Calculated properties

r²SCAN gives orthorhombic MnNbB2 (space group Pnma, No. 62) a unit cell volume of 157.8 Å³, a number of formula units Z of 4 and a volume per atom of 9.860 Å³.
GGA-PBEsol gives tetragonal GaPt2USi (space group P4/nmm, No. 129) a unit cell volume of 172.6 Å³ and a number of formula units Z of 2.
GGA-PBEsol gives PdNiGeSi (space group Pmm2) a unit cell volume (4 atoms) of 53.66 Å³ and a volume per atom of 13.41 Å³.
DFT-LDA predicts that wurtzite GaSb (space group P63mc) has a unit cell volume (Z = 2) of 110.3 Å³.
RPBE predicts that tetragonal Ru2BaP2 (space group I4/mmm, No. 139) has a unit cell volume of 205.9 Å³ and a number of atoms in the cell of 10.
DFT-LDA gives GaInSb2 (space group P3m1) a unit cell volume of 244.9 Å³ and a number of formula units Z of 2.
PET-OMAD-S (machine-learned potential) predicts that monoclinic zirconium disilicide (ZrSi2) (space group P21/m, No. 11) has a unit cell volume (6 atoms) of 97.82 Å³.
rVV10 gives triclinic C5H5BrNO4Re (space group P-1, No. 2) a unit cell volume of 834.0 Å³ and a number of formula units Z of 4.
HSE predicts that hexagonal Ti6GeSi2 (space group P-62m, No. 189) has a unit cell volume (Z = 1) of 141.0 Å³.
r²SCAN gives V2Fe4ZnSn (space group P4/mmm) a unit cell volume of 108.8 Å³ and a number of atoms in the cell of 8.
SCAN predicts that hexagonal vanadium diboride has a unit cell volume of 23.15 Å³ and a number of atoms in the cell of 3.
r²SCAN gives orthorhombic Ru2MoWTa4 (space group Amm2, No. 38) a unit cell volume of 259.0 Å³ and a number of atoms in the cell of 16.
DFT-LDA gives Mo (space group Im-3m) a unit cell volume (2 atoms) of 30.10 Å³.
r2SCAN+SOC gives trigonal Fr3HF2 (space group P-3m1, No. 164) a unit cell volume (6 atoms) of 183.5 Å³ and a volume per atom of 30.58 Å³.
r²SCAN gives orthorhombic CuPtMo2 (space group Pmm2, No. 25) a unit cell volume (4 atoms) of 57.80 Å³.
mBEEF predicts that ScZrZn (space group P4/nmm) (remark: doubtful: the cell isn't fully relaxed) has a unit cell volume of 124.8 Å³ and a number of formula units Z of 2.
GGA-PBE predicts that w-boron nitride (space group P63mc, No. 186) has a unit cell volume (4 atoms) of 23.89 Å³.
PET-OMat-S (machine-learned potential) predicts that L12 Pd3Ti has a unit cell volume of 60.35 Å³ and a number of atoms in the cell of 4.
GGA-PBEsol predicts that orthorhombic TiHfSr2O6 (space group Pmm2, No. 25) has a unit cell volume (10 atoms) of 129.1 Å³.
GGA-PBEsol gives orthorhombic ZrTe3Se (space group Ama2, No. 40) a unit cell volume (Z = 4) of 569.6 Å³ and a volume per atom of 28.48 Å³.
EAM (force field) gives Fe3PtNi4 (space group C2/m) a unit cell volume (16 atoms) of 180.9 Å³.
GGA-PBEsol gives monoclinic MoW2Nb2 (space group C2/m, No. 12) a unit cell volume (Z = 2) of 162.8 Å³.
HSE03 predicts that monoclinic TaLuS4 (space group P2/c, No. 13) has a unit cell volume (12 atoms) of 254.7 Å³.
r2SCAN+rVV10 predicts that InGaO2Cl2 (space group P2/c) has a unit cell volume (12 atoms) of 210.8 Å³.